RuSe3O9 (space group #9) by r2SCAN meta-GGA → average net Bader charge per Ru atom 1.96 e, average net Bader charge per Se atom 2.38 e, average net Bader charge per O atom -1.01 e
SrRb6Cl8 (space group #225) by r²SCAN+rVV10 → average net Bader charge per Rb atom 0.86 e, average net Bader charge per Sr atom 1.61 e, average net Bader charge per Cl atom -0.85 e
Rb2SiP4O13 (space group #2) by r2SCAN meta-GGA → average net Bader charge per Rb atom 0.91 e, average net Bader charge per Si atom 3.38 e, average net Bader charge per P atom 3.88 e, average net Bader charge per O atom -1.59 e
PbFCl-type EuOCl (space group P4/nmm) by r2SCAN meta-GGA → average net Bader charge per Eu atom 2.05 e, average net Bader charge per O atom -1.27 e, average net Bader charge per Cl atom -0.78 e
Li3TbAs2 (space group P-3m1) by r2SCAN meta-GGA → average net Bader charge per Li atom 0.85 e, average net Bader charge per Tb atom 1.73 e, average net Bader charge per As atom -2.14 e